First-principles data

* Cs₂Nd₂US₆ (C2/m): r2SCAN+rVV10 electric field gradient V$_{zz}$ at Cs -11.8 ×10²¹ V/m², electric field gradient asymmetry η at the cesium nucleus 0.10, size of the Cs NMR quadrupolar coupling C$_{Q}$ 0.979 MHz, Cs NQR frequency ν$_{NQR}$ (highest line) 0.210 MHz
* Ca$_{4}$Rh$_{3}$H$_{12}$ (No. 229): r2SCAN meta-GGA electric field gradient V$_{zz}$ at Ca 2.35 ×10²¹ V/m², electric field gradient asymmetry η at the calcium nucleus 0.00, size of the Ca NMR quadrupolar coupling C$_{Q}$ 2.32 MHz, Ca NQR frequency ν$_{NQR}$ (highest line) 0.497 MHz, electric field gradient V$_{zz}$ at Rh -4.64 ×10²¹ V/m², electric field gradient asymmetry η at the rhodium nucleus 0.00
* ZnSn (No. 194): r2SCAN meta-GGA electric field gradient V$_{zz}$ at Zn -1.22 ×10²¹ V/m², electric field gradient asymmetry η at the zinc nucleus 0.00, size of the Zn NMR quadrupolar coupling C$_{Q}$ 3.60 MHz, Zn NQR frequency ν$_{NQR}$ (highest line) 1.08 MHz, electric field gradient V$_{zz}$ at Sn 4.25 ×10²¹ V/m², electric field gradient asymmetry η at the tin nucleus 0.00
* double perovskite Ba$_{2}$ZnUO$_{6}$: r2SCAN meta-GGA electric field gradient V$_{zz}$ at Ba 0.00 ×10²¹ V/m², electric field gradient V$_{zz}$ at Zn 0.00 ×10²¹ V/m², electric field gradient V$_{zz}$ at U 0.00 ×10²¹ V/m², electric field gradient V$_{zz}$ at O 2.40 ×10²¹ V/m², electric field gradient asymmetry η at the oxygen nucleus 0.00, size of the O NMR quadrupolar coupling C$_{Q}$ 1.48 MHz
* ordered LaPd$_{2}$Ga$_{0.5}$Al$_{1.5}$ (No. 115): r2SCAN meta-GGA electric field gradient V$_{zz}$ at La 3.84 ×10²¹ V/m², electric field gradient asymmetry η at the lanthanum nucleus 0.26, size of the La NMR quadrupolar coupling C$_{Q}$ 19.1 MHz, La NQR frequency ν$_{NQR}$ (highest line) 4.07 MHz, electric field gradient V$_{zz}$ at Ga -0.70 ×10²¹ V/m², electric field gradient asymmetry η at the gallium nucleus 0.00
* RhSbS3 (Pnma): r2SCAN meta-GGA electric field gradient V$_{zz}$ at Rh 2.28 ×10²¹ V/m², electric field gradient asymmetry η at the rhodium nucleus 0.84, electric field gradient V$_{zz}$ at Sb -24.7 ×10²¹ V/m², electric field gradient asymmetry η at the antimony nucleus 0.14, size of the Sb NMR quadrupolar coupling C$_{Q}$ 325 MHz, Sb NQR frequency ν$_{NQR}$ (highest line) 97.1 MHz
* MnFeZn$_{2}$ (No. 139): r2SCAN meta-GGA electric field gradient V$_{zz}$ at Zn -3.69 ×10²¹ V/m², electric field gradient asymmetry η at the zinc nucleus 0.00, size of the Zn NMR quadrupolar coupling C$_{Q}$ 10.9 MHz, Zn NQR frequency ν$_{NQR}$ (highest line) 3.27 MHz
* BaAgIn$_{2}$ (No. 160): r2SCAN meta-GGA electric field gradient V$_{zz}$ at Ba -4.80 ×10²¹ V/m², electric field gradient asymmetry η at the barium nucleus 0.00, size of the Ba NMR quadrupolar coupling C$_{Q}$ 27.4 MHz, Ba NQR frequency ν$_{NQR}$ (highest line) 13.7 MHz, electric field gradient V$_{zz}$ at Ag 9.59 ×10²¹ V/m², electric field gradient asymmetry η at the silver nucleus 0.00
* MgTiPd$_{14}$ (No. 123): r2SCAN meta-GGA electric field gradient V$_{zz}$ at Mg -0.04 ×10²¹ V/m², electric field gradient V$_{zz}$ at Ti -1.02 ×10²¹ V/m², electric field gradient asymmetry η at the titanium nucleus 0.00, size of the Ti NMR quadrupolar coupling C$_{Q}$ 6.11 MHz, Ti NQR frequency ν$_{NQR}$ (highest line) 1.31 MHz
* Zr$_{2}$CuGa$_{2}$ (No. 127): r2SCAN meta-GGA electric field gradient V$_{zz}$ at Zr -7.33 ×10²¹ V/m², electric field gradient asymmetry η at the zirconium nucleus 0.15, size of the Zr NMR quadrupolar coupling C$_{Q}$ 31.2 MHz, Zr NQR frequency ν$_{NQR}$ (highest line) 9.31 MHz, electric field gradient V$_{zz}$ at Cu -2.28 ×10²¹ V/m², electric field gradient asymmetry η at the copper nucleus 0.00
* La$_{5}$Co$_{2}$Te (No. 140): r2SCAN meta-GGA electric field gradient V$_{zz}$ at Co 1.97 ×10²¹ V/m², electric field gradient asymmetry η at the cobalt nucleus 0.25, size of the Co NMR quadrupolar coupling C$_{Q}$ 20.0 MHz, Co NQR frequency ν$_{NQR}$ (highest line) 4.25 MHz, electric field gradient V$_{zz}$ at Te 3.55 ×10²¹ V/m², electric field gradient asymmetry η at the tellurium nucleus 0.00
* RbTl4Cl5 (Immm): r2SCAN+rVV10 electric field gradient V$_{zz}$ at Rb 0.92 ×10²¹ V/m², electric field gradient asymmetry η at the rubidium nucleus 0.92, size of the Rb NMR quadrupolar coupling C$_{Q}$ 2.97 MHz, Rb NQR frequency ν$_{NQR}$ (highest line) 1.68 MHz
* Ag2CuSbTe4 (I-42m): r2SCAN+rVV10 electric field gradient V$_{zz}$ at Sb -0.24 ×10²¹ V/m², electric field gradient asymmetry η at the antimony nucleus 0.00, size of the Sb NMR quadrupolar coupling C$_{Q}$ 3.19 MHz, Sb NQR frequency ν$_{NQR}$ (highest line) 0.958 MHz, electric field gradient V$_{zz}$ at Te 55.9 ×10²¹ V/m², electric field gradient asymmetry η at the tellurium nucleus 0.17
* NaMn$_{3}$Br$_{8}$ (No. 12): r2SCAN+U+rVV10 electric field gradient V$_{zz}$ at Na 0.17 ×10²¹ V/m², electric field gradient asymmetry η at the sodium nucleus 0.99, size of the Na NMR quadrupolar coupling C$_{Q}$ 0.423 MHz, Na NQR frequency ν$_{NQR}$ (highest line) 0.244 MHz
* FePt$_{9}$Al$_{2}$ (No. 123): r2SCAN meta-GGA electric field gradient V$_{zz}$ at Fe -0.89 ×10²¹ V/m², electric field gradient asymmetry η at the iron nucleus 0.24, electric field gradient V$_{zz}$ at Al -0.03 ×10²¹ V/m²
* Ni5GeSb (P4/mmm): r2SCAN meta-GGA electric field gradient V$_{zz}$ at Ge -2.44 ×10²¹ V/m², electric field gradient asymmetry η at the germanium nucleus 0.00, size of the Ge NMR quadrupolar coupling C$_{Q}$ 11.6 MHz, Ge NQR frequency ν$_{NQR}$ (highest line) 1.93 MHz, electric field gradient V$_{zz}$ at Sb -6.91 ×10²¹ V/m², electric field gradient asymmetry η at the antimony nucleus 0.00